At the HSE06 hybrid DFT level, Ge vacancy in Mg2GeO4 (Pnma) (remark: further charges may be stable) shows a (2-/3-) charge transition level above the VBM of 3.59 eV, a (2-/3-) charge transition level below the CBM of 1.88 eV, a (3-/4-) charge transition level above the VBM of 4.17 eV and a (3-/4-) charge transition level below the CBM of 1.30 eV.